Simulation summary

Within r2SCAN+rVV10, KLaAu2Sb2 (space group P-3m1) is found to have a hull distance of 0.0 meV atom⁻¹, a cohesive energy of the solid of 3.90 eV atom⁻¹, a DOS(EF) of 0.15 per eV per atom, a bare Sommerfeld coefficient of 2.10 mJ/(mol K²), a crystal density of 7.88 g/cc and a SOC-corrected formation energy of -0.848 eV atom⁻¹.
LuFe2 (space group P63/mmc) was studied in r²SCAN, where its hull distance equals 20 meV atom⁻¹, its cohesive energy of the solid equals 4.60 eV atom⁻¹, its DOS(EF) equals 0.97 per eV per atom, its bare Sommerfeld coefficient equals 6.87 mJ/(mol K²) and its crystal density equals 10.06 g/cc.
Within r²SCAN, tetragonal Mg₄PdAu₅ (space group P4/mmm, no. 123) is found to have a hull distance of 54 meV atom⁻¹, a cohesive energy of the solid of 3.33 eV atom⁻¹, a DOS(EF) of 0.31 per eV per atom, a bare Sommerfeld coefficient of 7.3 mJ/(mol K²), a crystal density of 11.46 g/cc and a SOC-corrected formation energy of -0.532 eV atom⁻¹.
monoclinic La₃Cu₈Ga₃ (space group C2/m, no. 12) was studied in r²SCAN, where its hull distance equals 44 meV atom⁻¹, its cohesive energy of the solid equals 3.98 eV atom⁻¹, its DOS(EF) equals 0.51 per eV per atom, its bare Sommerfeld coefficient equals 16.8 mJ/(mol K²) and its crystal density equals 7.56 g/cc.